First-principles data

With r2SCAN, we obtain for Li2Zn3Al3 in F-43m a volume of the conventional unit cell of 1125 Å³, a number of formula units Z of 8 and a volume per atom of 17.58 Å³.
Calculations on tetragonal Be1 Li2 Sn1 Te4 in I-4 with r2SCAN yield a volume of the conventional unit cell (16 atoms) of 476.2 Å³ and a volume per atom of 29.76 Å³.
With PBE, we obtain for orthorhombic Cs3 Na1 Pb4 in Cmcm a volume of the conventional unit cell of 1500 Å³ and a number of atoms in the cell of 32.
With r2SCAN+rVV10, we obtain for MgF2 in I4/m a volume of the conventional unit cell (Z = 8) of 317.8 Å³.
With r2SCAN+rVV10, we obtain for HgAsP in Pna21 a volume of the conventional unit cell of 296.0 Å³, a number of atoms in the cell of 12 and a volume per atom of 24.67 Å³.
Calculations on tetragonal tantalum arsenide (TaAs) in I4$_1$md with r2SCAN yield a volume of the conventional unit cell of 139.1 Å³ and a number of atoms in the cell of 8.
Calculations on LiGeSbTe3 in P1 with r2SCAN+rVV10 yield a volume of the conventional unit cell of 169.3 Å³ and a number of atoms in the cell of 6.
Calculations on rhombohedral Bi1 Cr1 O12 Sr3 Tc3 in R3 with r2SCAN+U yield a volume of the conventional unit cell (hexagonal axes, Z = 3) of 736.8 Å³.
With SevenNet-l3i5 (machine-learned potential), we obtain for orthorhombic Cr1 Mo1 N5 Nb3 in Imm2 a volume of the conventional unit cell (Z = 2) of 210.5 Å³ and a volume per atom of 10.53 Å³.
With LDA, we obtain for rock-salt TiN in Fm-3m a volume of the conventional unit cell of 73.06 Å³ and a number of formula units Z of 4.
With r2SCAN, we obtain for tetragonal La1 Ni9 Si2 in I4$_1$/amd a volume of the conventional unit cell (Z = 4) of 590.4 Å³ and a volume per atom of 12.30 Å³.
With GFN1-xTB (tight binding), we obtain for tetragonal Cu1 Nb8 in I4/mmm a volume of the conventional unit cell of 332.4 Å³ and a number of formula units Z of 2.
With r2SCAN+U, we obtain for monoclinic Fe1 Na3 O5 Pt1 in C2/m a volume of the conventional unit cell of 444.0 Å³, a number of atoms in the cell of 40 and a volume per atom of 11.10 Å³.
With PBEsol, we obtain for σ-Ta$_2$Al in P4$_2$/mnm a volume of the conventional unit cell of 499.8 Å³ and a number of formula units Z of 10.
With r2SCAN, we obtain for orthorhombic Cd1 Co1 Dy1 in Cmcm a volume of the conventional unit cell (12 atoms) of 246.8 Å³.
Calculations on tetragonal Au1 Pd4 in I4/mmm with HSE06 (remark: doubtful: it relaxed to a cell whose proportions differ from the given one's by over 8%) yield a volume of the conventional unit cell of 154.5 Å³, a number of formula units Z of 2 and a volume per atom of 15.45 Å³.
Calculations on monoclinic Hg1 S4 Sn1 Tl2 in C2 with HSE06 yield a volume of the conventional unit cell (Z = 2) of 453.7 Å³.
With r2SCAN+rVV10, we obtain for trigonal As2 Na2 Se6 Sn1 in P-3 a volume of the conventional unit cell (11 atoms) of 279.9 Å³.
With HSE06, we obtain for rhombohedral Cd3 Hg1 S2 Se2 in R3m a volume of the conventional unit cell (hexagonal axes) of 523.0 Å³, a number of formula units Z of 3 and a volume per atom of 21.79 Å³.
With r2SCAN, we obtain for tetragonal Ba1 Ir1 Sn3 in I4mm a volume of the conventional unit cell of 266.4 Å³ and a number of formula units Z of 2.
Calculations on orthorhombic Na1 Pd1 Pt1 in Cmcm with r2SCAN yield a volume of the conventional unit cell of 425.3 Å³ and a number of atoms in the cell of 24.
Calculations on tetragonal In2 Mn1 in P4/mmm with HSE06 yield a volume of the conventional unit cell (3 atoms) of 72.40 Å³.
With r2SCAN, we obtain for WCr2 in Fmmm a volume of the conventional unit cell (12 atoms) of 155.5 Å³ and a volume per atom of 12.95 Å³.
Calculations on tetragonal Pb1 Si5 Sn2 in P-42m with r2SCAN yield a volume of the conventional unit cell (8 atoms) of 206.2 Å³.
Calculations on orthorhombic C3 Mn4 O1 in Cmmm with PBEsol yield a volume of the conventional unit cell (16 atoms) of 135.4 Å³.
Calculations on Cs4HTeI in I4mm with r2SCAN+rVV10 yield a volume of the conventional unit cell of 642.5 Å³ and a number of atoms in the cell of 14.
Calculations on orthorhombic Hf1 Ir1 Ru1 Sc1 in Imm2 with PBEsol yield a volume of the conventional unit cell of 131.1 Å³ and a number of atoms in the cell of 8.
Calculations on tetragonal Al2 As1 Bi1 in I-42d with HSE06 yield a volume of the conventional unit cell of 432.6 Å³ and a number of atoms in the cell of 16.
Calculations on CaInP12ON21 in P21/m with r2SCAN+rVV10 yield a volume of the conventional unit cell of 773.3 Å³ and a number of atoms in the cell of 72.
Calculations on ScNbGe in P-62m with r2SCAN yield a volume of the conventional unit cell of 169.7 Å³, a number of atoms in the cell of 9 and a volume per atom of 18.85 Å³.
Calculations on tetragonal Hf3 S4 Si4 Zr1 in I4mm with PET-MAD-S 1.6+D3(BJ) (machine-learned potential) yield a volume of the conventional unit cell of 394.3 Å³, a number of formula units Z of 2 and a volume per atom of 16.43 Å³.
Calculations on orthorhombic Bi1 Ga1 Se4 in Cmmm with MACE-MPA-0 (machine-learned potential) yield a volume of the conventional unit cell (12 atoms) of 334.8 Å³.